DFT results

- FeCo2Ni2 (P-4m2): r2SCAN density 8.89 g cm⁻³, energy relative to competing phases 27 meV/atom, cohesive energy per atom 4.76 eV atom⁻¹, DOS at EF 0.50 per eV per atom
- Nb2VRh (P4/mmm), +1.5% biaxial strain in the (001) plane: HSE06 lowest Γ-point phonon frequency excluding acoustic modes (imaginary reported as negative) 68.82 cm-1
- KHgMnBr5 (C2/c): r2SCAN+U+rVV10 K 3p orbital occupancy per atom 6.0, potassium 3p band centre (filled states only, valence band top at zero) -12.21 eV, Hg 5d orbital occupancy per atom 10, mercury 5d band centre (filled states only, valence band top at zero) -5.66 eV, Mn 3d orbital occupancy per atom 5.2, manganese 3d band centre (filled states only, valence band top at zero) -2.84 eV
- KMnF4 (P21/c): r2SCAN+U and HSE06 highest polar longitudinal optical phonon frequency 712 cm-1
- CrIr2Pt (P4/mmm): r2SCAN net spin moment 0.5 μB per atom
- HoRhSn (P-62m): r2SCAN volume-normalized absorption cross section of a small nanosphere in water (400–700 nm) 12 μm²/μm³, volume-normalized absorption cross section of a small nanosphere in water (700–1350 nm) 5.9 μm²/μm³
- ZrMo2 on BP(001): r2SCAN interface energy per unit area 0.43 J/m2
- Sc2Mg5In (Amm2): r2SCAN DOS at EF 0.58 per eV per atom
- Ba2Sn3O8 (C2/m), -0.75% (001) biaxial strain: HSE06 (remark: without LO-TO splitting) highest optical phonon frequency at Γ 631 cm-1
- TiPd4Zn2In (P4/mmm): r2SCAN absolute value of the nuclear quadrupole coupling constant of palladium 87.9 MHz, highest Pd NQR frequency 26.4 MHz, indium electric field gradient (Vzz) 1.85 ×10²¹ V/m², asymmetry parameter η of the In EFG tensor 0.00, absolute value of the nuclear quadrupole coupling constant of indium 34.6 MHz, highest In NQR frequency 5.76 MHz
- SiC (110) (F-43m) with a Gd2O3 (110) overlayer: r2SCAN+rVV10 interface separation energy 2.03 J/m2, shortest interatomic distance across the interface 1.69 angstrom, interface dipole (ID) -2.85 eV
- T2-MgAl2C2, C-on-Al antisite defect (C(Al)): r2SCAN with HSE06 band edges zero-phonon line energy E_ZPL for capture of a hole by the defect with charge 0 1.68 eV, E_rel (h⁺ capture at q = 0) 0.35 eV, average phonon energy ⟨ħω⟩ for hole trapping at a defect of charge 0 75 meV, lower bound on the HR factor for hole capture at charge 0 4.7, classical NMP hole-capture barrier (initial charge state 0) 1.24 eV, peak photon energy emitted if hole capture by the 0 charge state is radiative 1.33 eV
- FeV2Se4 (Cm), at 600 K: r2SCAN intragrain lattice thermal conductivity along a for a grain size of 100 nm 1.1 W m-1 K-1, intragrain lattice thermal conductivity along b for a grain size of 100 nm 1.6 W m-1 K-1, phonon thermal conductivity in the c direction inside one 100 nm grain 0.96 W m-1 K-1
- Nb3Se4 (10-10) on SiO2 (001) (I-42d): r2SCAN+rVV10 with HSE06 band edges (remark: this method failed a lab check: a barrier's change between two metals on one substrate) n-type Schottky barrier height 3.40 eV, p-type Schottky barrier height 4.43 eV
- RbK2PtO2 (Pnnm): r2SCAN absolute value of the nuclear quadrupole coupling constant of potassium 5.09 MHz, highest K NQR frequency 2.55 MHz, oxygen electric field gradient (Vzz) -8.70 ×10²¹ V/m², asymmetry parameter η of the O EFG tensor 0.05, absolute value of the nuclear quadrupole coupling constant of oxygen 5.39 MHz, highest O NQR frequency 1.62 MHz
- MgHfO3 (R-3): r2SCAN volume 11 Å3/atom
- TlOBr (Pmmn): r2SCAN+rVV10 distance to the convex hull 0.0 meV/atom, cohesive energy per atom 2.96 eV atom⁻¹, density 7.27 g cm⁻³, formation energy with SOC -0.701 eV atom⁻¹
- C in place of Si at the interface of WSi2(110) on Si(111), 1.95×10¹⁴ per cm²: r2SCAN (remark: the contact is strongly strained; a lone dopant may differ; an idealized interface; this method failed its lab check) energy change on moving the impurity from the main interface site to a substitutional site in the silicon interior 1.23 eV, energy change on moving the solute from the main interface site to a substitutional site in the 6th Si atomic layer 1.16 eV, energy at the substitutional site in the third Si atomic layer relative to the main interface site 1.05 eV, energy change on moving the impurity from the main interface site to a substitutional site in the second atomic layer of Si 0.00 eV, site energy w.r.t. the main interface site (substitutional, 1st Si atomic layer) 0.59 eV, energy change on moving the impurity from the main interface site to the Si site in the first atomic layer of WSi2 0.16 eV
- YIn2SnSe4 (P2/m): r2SCAN+rVV10 Y 4d orbital occupancy per atom 1.8, In 5s orbital occupancy per atom 1.7, centre of gravity of the occupied In 5s states with respect to the Fermi energy -3.54 eV, In 5p orbital occupancy per atom 1.2, Sn 5s orbital occupancy per atom 1.9, centre of gravity of the occupied Sn 5s states with respect to the Fermi energy -6.08 eV
- alpha-AlF3 (R-3c), (01-12) surface: r2SCAN surface energy σ 1.1 J/m2
- ZrNbAl4 (F-43m), +1% (001) biaxial strain: MS0 average DOS within approximately ±0.2 eV of the Fermi level 0.368 states/eV per atom, E_strained − E_unstrained 2.902 meV/atom, average in-plane stress (tensile positive) 2.835 GPa
- Ba3SeS2 (Immm), free carriers (electrons): r2SCAN + spin-orbit coupling Seebeck coefficient at 900 K and a carrier concentration of 1e+18 cm⁻³ -643 μV K⁻¹, Seebeck coefficient at 900 K and a carrier concentration of 1e+19 cm⁻³ -445 μV K⁻¹, Seebeck coefficient at 900 K and a carrier concentration of 1e+20 cm⁻³ -252 μV K⁻¹, Seebeck coefficient at 900 K and a carrier concentration of 1e+21 cm⁻³ -92 μV K⁻¹
- C14H16FN5O3 (P-1): r2SCAN+rVV10 distance to the convex hull 309 meV/atom, cohesive energy per atom 4.77 eV atom⁻¹, density 1.59 g cm⁻³
- Y2GaP (Cmcm): r2SCAN C11 124 GPa, C12 54.7 GPa, C13 55.3 GPa, C22 143 GPa, C23 35.7 GPa, C33 151 GPa